First-principles data

- PdNiCo10Mn8 (No. 139): DFT-PBEsol lattice constant a 3.952 Å, lattice parameter c 28.56 Å, density ρ 8.887 g cm⁻³, nearest-neighbor distance averaged over all atoms 2.415 Å, minimum distance from Ni to its nearest neighbors 2.539 Å, largest Ni–ligand distance in the first coordination shell 2.902 Å
- YbEr2S4 (No. 62): DFT (r2SCAN) total magnetic moment without the Er 4f contribution 0.06 μB per formula unit, magnetization excluding the Er 4f moments 0.005 T, Fermi-level spin polarization in percent (Er 4f moments excluded) -83
- K10MgSc8GeS20 (P2/m), (151) surface: DFT (r2SCAN) E_surf 0.35 J/m²
- PdMnTe2 (No. 160), 2D slab, 1 layer: DFT (r2SCAN) DOS within ~0.2 eV of E_F 0.518 states/eV per atom, degree of spin polarisation around E_F 43.10 %, largest local spin magnetic moment μ_spin 4.135 Bohr magnetons
- orthorhombic Mo3Cr2O12 (No. 60): r²SCAN+U largest atomic magnetic moment 2.36 Bohr magnetons, saturation magnetisation μ_0M_s 0.00 T, lowest energy among non-FM spin configurations, referenced to FM -9 meV per magnetic atom
- Co2Hf2Sc3 (No. 12): DFT (r2SCAN) Drude plasma frequency 2.10 eV, v_F,rms 2.05 ×10⁵ m/s, product of electrical resistivity ρ and carrier mean free path λ 24.9 ×10⁻¹⁶ Ω m², ω_p,min 1.55 eV, ħω_p (max) 2.56 eV, ρ_0λ along the best axis 17.6 ×10⁻¹⁶ Ω m²
- LaPd4Te2 (P42/mnm): DFT (r2SCAN) lowest principal value of ρ_e-ph at 300 K from the r2SCAN functional 45.34 μΩ·cm
- SrCd2F6 (P-31m): SevenNet-0 (machine-learned potential) V/N 17.3 A^3/atom
- ZnAg2Sr3 (No. 10): PET-OMAD-S (machine-learned potential) V/N 28.2 A^3/atom
- P in place of N at the interface of Pt(001) on GaN(0001), 1.42×10¹⁴ per cm²: DFT (r2SCAN) (remark: a lone dopant may differ; an idealized interface; this method failed its lab check on Si and Ge) energy to transfer the dopant from the GaN interior to the interface -1.76 eV
- μ-Fe7Mo6(01-12) slab, Mo2Fe2 termination above Fe, Mo, Fe, Mo, Fe, Mo2Fe2 and MoFe2: DFT (r2SCAN) site-projected magnetic moment of the outermost Fe atoms 2.98 Bohr magnetons
- Co2K3Cl2F5 (No. 44): r²SCAN+U magnetization M 0.00 μB per atom
- CoGeAsO6 (No. 15): r²SCAN+U absolute value of eQV_zz/h at the germanium nucleus 11.9 MHz, highest Ge NQR frequency 1.99 MHz, zz component of the As electric-field-gradient tensor in its principal axis system 2.05 ×10²¹ V/m², η of the EFG at As 0.77, absolute value of eQV_zz/h at the arsenic nucleus 15.4 MHz, highest As NQR frequency 8.45 MHz
- WCu2O5 (No. 12): hybrid DFT (HSE06) calculated lowest direct bandgap 3.38 eV, calculated E_gap with SO coupling 3.30 eV
- Ni3Nb2Mg (No. 123), +0.8% biaxial strain in the (001) plane: DFT (r2SCAN) perpendicular strain ε_⊥ along the (001) normal -0.832 %
- V2TaRbO8 (No. 62): DFT (r2SCAN) absolute value of eQV_zz/h at the tantalum nucleus 354 MHz, highest Ta NQR frequency 75.1 MHz
- C14H14CoN8O2 (P21/c): hybrid DFT (HSE06) calculated energy band gap 2.65 eV
- NaEuGa4 (P-6m2): DFT (r2SCAN) PDOS(E_F) of europium 5d orbitals per eV per atom of Eu 0.48, PDOS(E_F) of europium 4f orbitals per eV per atom of Eu 1.24, PDOS(E_F) of gallium 4s orbitals per eV per atom of Ga 0.018, PDOS(E_F) of gallium 4p orbitals per eV per atom of Ga 0.35
- Mg(ClO2)2·6H2O (No. 137): r²SCAN+rVV10 electron effective mass m* 2.40 m₀
- BiAg2Sb (No. 28), 2 + 2 superlattice: DFT (r2SCAN) V/N 24.0 A^3/atom
- scheelite-type VLuO4(001) slab (No. 88): the study of adsorption in HSE06 (starting from r²SCAN's structures) DFT-HSE06 adsorption energy of atomic hydrogen -0.41 eV
- Fe5Sr4BaO15 (No. 65): r²SCAN+U calculated band gap in the semiconducting spin channel 1.08 eV
- rock-salt LaSe: DFT (r2SCAN) root-mean-square Fermi velocity 0.69 ×10⁶ m/s, logarithmic average phonon frequency ω_log 11 meV, ħω̄_2 13 meV, electron-phonon coupling constant λ times mean square phonon energy 74 meV², phonon energy at 50% of the integrated e-ph coupling strength λ 11 meV, energy of the highest-frequency phonon mode 22 meV
- LaFe2Ni3 (P6/mmm): DFT (r2SCAN) PDOS(E_F) of lanthanum 5d orbitals per eV per atom of La 0.51, PDOS(E_F) of lanthanum 4f orbitals per eV per atom of La 0.058, PDOS(E_F) of iron 3d orbitals per eV per atom of Fe 0.30, PDOS(E_F) of nickel 3d orbitals per eV per atom of Ni 0.25
- TlGaSSe (C2/m): SCAN+rVV10 calculated energy band gap 0.54 eV
- Fe5K7S10 (No. 15): r²SCAN+rVV10 hull distance 4 meV atom⁻¹, cohesion energy 3.92 eV atom⁻¹, density ρ 2.64 g cm⁻³
- Ni2ZrLaGe2 (No. 164): hybrid DFT (HSE06) V/N 18.3 A^3/atom
- Zn7MgO8 (No. 8), N on the O site, site 2a at 0.28 0 0.67: r²SCAN with HSE06 band edges ε(+/0) − E_v 0.86 eV, E_c − ε(+/0) 1.95 eV, ε(0/-) − E_v 1.71 eV, E_c − ε(0/-) 1.11 eV
- NiCd2O3 (No. 164), spins tetrahedral: DFT-PBEsol calculated energy band gap 0.00 eV
- NiGe3P4 (No. 121): DFT (r2SCAN) interband ε_2 at 0.5 eV 2.5, interband ε_2 at 0.75 eV 3.9, interband ε_2 at 1 eV 7.4, interband ε_2 at 1.25 eV 12, interband ε_2 at 1.5 eV 16, interband ε_2 at 2 eV 16
- SeOF2 (P21/m), at 3 GPa: HSE06+D3 lowest zone-center optical phonon frequency (negative if imaginary) 74.56 1/cm
- InPdZrLi (No. 216): DFT-PBEsol K_0 117 GPa